First-principles data

## Ba2TiNbSe6 in P-3m1
DFT-PBE results
unit cell volume: 272.7 Å³
number of formula units Z: 1

## AuInBi in P3m1
DFT-r2SCAN results
cell volume: 237.5 Å³
number of atoms in the cell: 9

## TeSe in I4/m
r2SCAN+rVV10 results
cell volume (Z = 8): 473.4 Å³

## BaCd2CuO4 in Amm2
DFT-r2SCAN results
cell volume (16 atoms): 272.7 Å³
volume per atom: 17.04 Å³

## Sn2Ge3S2Se3 in R3m
DFT-PBEsol results
remark: doubtful: it relaxed to a cell whose proportions differ from the given one's by over 8%
volume of the unit cell (hexagonal axes): 675.1 Å³
number of formula units Z: 3

## Sr2Ca2S3O in Imm2
DFT-HSE06 results
unit cell volume: 371.2 Å³
number of atoms in the cell: 16

## Mg4As2Se in P-6m2
PET-OMat-S (machine-learned potential) results
unit cell volume: 195.6 Å³
number of formula units Z: 1

## Sn5Si3 in P-43m
GFN1-xTB (tight binding) results
cell volume V: 231.4 Å³
number of formula units Z: 1

## Ba11Te3Se6F4 in R-3m
r2SCAN+rVV10 results
unit cell volume (hexagonal axes): 2416 Å³
number of atoms in the cell: 72
volume per atom: 33.55 Å³

## Ti2Co6B in Fm-3m
DFT-r2SCAN results
volume of the unit cell (36 atoms): 387.4 Å³
volume per atom: 10.76 Å³

## ScPtZn in Pnma
DFT-r2SCAN results
unit cell volume (Z = 4): 206.5 Å³

## GeSi3C4 in Cm
GFN1-xTB (tight binding) results
cell volume V: 184.7 Å³
number of formula units Z: 2

## GeIn2Sb2Te7 in P3m1
rVV10 results
cell volume V: 387.9 Å³
number of formula units Z: 1

## Hf2ZrIrN in Cmcm
DFT-r2SCAN results
volume of the unit cell: 330.4 Å³
number of atoms in the cell: 20

## HfNiGe in F-43m
DFT-r2SCAN results
volume of the conventional unit cell (12 atoms): 196.9 Å³

## SiGe in P63/mmc
optB88-vdW results
unit cell volume (4 atoms): 77.35 Å³
volume per atom: 19.34 Å³

## NaSnAs in P63mc
PET-OMAD-S (machine-learned potential) results
unit cell volume: 161.0 Å³
number of atoms in the cell: 6
volume per atom: 26.84 Å³

## Dy3GaS6 in Cmc21
DFT-r2SCAN results
unit cell volume (40 atoms): 909.6 Å³

## Br3F in Cmc21
PBEsol+D3 results
unit cell volume: 404.4 Å³
number of formula units Z: 4

## ordered Hf0.5Zr0.5NbO4 in Cm
DFT-PBEsol results
cell volume (24 atoms): 314.0 Å³

## Ni2Co5Pt3 in P3m1
DFT-PBEsol results
unit cell volume (Z = 1): 121.5 Å³

## YCu2Sn2 in P4/nmm
DFT-r2SCAN results
volume of the conventional unit cell: 202.9 Å³
number of atoms in the cell: 10
volume per atom: 20.29 Å³

## Sc3Ge4 in Cmcm
DFT-r2SCAN results
volume of the conventional unit cell: 531.9 Å³
number of atoms in the cell: 28
volume per atom: 19.00 Å³

## TiW in P21/m
DFT-r2SCAN results
unit-cell volume: 193.6 Å³
number of formula units Z: 6